{"formula": "mercury aluminum tin arsenide (HgAl2SnAs4)", "sg": "I-42m, no. 121", "xc": "HSE06", "computed min. direct gap [eV]": 0.96, "computed SOC-corrected band gap [eV]": 0.84, "volumetric mass density [g/cm^3]": 5.50, "energy above the convex hull of competing phases [meV/atom]": 18}
{"formula": "barium bismuth oxide (Ba4Bi2O)", "sg": "I4mm, no. 107", "xc": "r²SCAN+rVV10", "computed min. direct gap [eV]": 0.86, "computed SOC-corrected band gap [eV]": 0.34}
{"formula": "WMo2Te4Se2", "sg": "P3m1, no. 156", "xc": "r²SCAN+rVV10", "computed min. direct gap [eV]": 0.27, "computed SOC-corrected band gap [eV]": 0.00}
{"formula": "ordered Sc0.25Al0.75N", "sg": "Cm, no. 8", "xc": "HSE06", "computed min. direct gap [eV]": 5.10, "volumetric mass density [g/cm^3]": 3.34, "energy above the convex hull of competing phases [meV/atom]": 156}
{"formula": "potassium strontium protactinium telluride (K2SrPaTe4)", "sg": "P2/m, no. 10", "xc": "HSE06", "computed min. direct gap [eV]": 1.91}
{"formula": "Hg7InS6Cl5", "sg": "P-1, no. 2", "xc": "SCAN", "computed min. direct gap [eV]": 1.86}
{"formula": "sodium tin vanadium chloride (NaSn2VCl8)", "sg": "P2/m, no. 10", "xc": "HSE06", "computed min. direct gap [eV]": 2.09, "computed SOC-corrected band gap [eV]": 2.07}
{"formula": "palladium gold fluoride (PdAuF5)", "sg": "P-1, no. 2", "xc": "GW (G0W0 from r²SCAN)", "computed min. direct gap [eV]": 1.77, "quasi-particle pole strength at the valence band top": 0.63, "quasiparticle residue at the bottom of the conduction band": 0.65}
{"formula": "rubidium actinium neptunium telluride (Rb2AcNpTe4)", "sg": "P2/m, no. 10", "xc": "r²SCAN+rVV10", "computed min. direct gap [eV]": 1.32}
{"formula": "LiBSe2", "sg": "I-42d, no. 122", "xc": "HSE06", "computed min. direct gap [eV]": 2.83, "computed SOC-corrected band gap [eV]": 2.79}
{"formula": "C2H8NO5P", "sg": "P21/c", "xc": "HSE06", "computed min. direct gap [eV]": 6.98, "computed SOC-corrected band gap [eV]": 6.98}
{"formula": "beta-GeS2", "xc": "HSE06", "computed min. direct gap [eV]": 3.47, "computed SOC-corrected band gap [eV]": 3.47, "expt.": "GeS2 (phase not stated): band gap 3.4 eV"}